DFT results

Formula; Space group; System; Method; Remark; Result
orthorhombic KNd12Co12Si12; Cmmm; -; r2SCAN+rVV10; 4f moments left out; net spin moment 0.00 μB per atom
hexagonal Ba3Cd5; P6_3/mmc; -; r2SCAN meta-GGA; -; ΔEf -0.33 eV atom⁻¹
In4AlPAs4; R3m; -3% uniaxial strain along [11-20]; PET-OMat-S (machine-learned potential); without LO-TO splitting; ω_max(Γ) 344 1/cm
orthorhombic ordered GaAl2O5; Pnnm; -; r2SCAN meta-GGA; -; "principal EFG component Vzz at the Ga site 10.3 ×10²¹ V/m²; Ga-site field-gradient asymmetry parameter 0.14; absolute value of the nuclear quadrupole coupling constant of gallium 42.4 MHz; frequency of the uppermost Ga NQR line 21.3 MHz"
orthorhombic CaYCuSeS2; Cmcm; -; r2SCAN meta-GGA; -; "rate of change of the top mode's frequency with pressure 3.0 cm-1/GPa; mode gamma of the highest-energy phonon 0.55; smallest Gruneisen parameter of phonon modes at 50 cm-1 and above -1.3; incompressibility 53 GPa"
Ag5Cu3; P2/m; -; PET-OMAD-S (machine-learned potential); without LO-TO splitting; ω_max(Γ) 221 1/cm
orthorhombic Ta2VB4; Immm; -; r2SCAN meta-GGA; -; net μ_spin (SOC) 0.07 μB per formula unit
monoclinic Zn2Ta2VO8; C2/c; -; r2SCAN+rVV10; -; net spin moment 0.00 μB per atom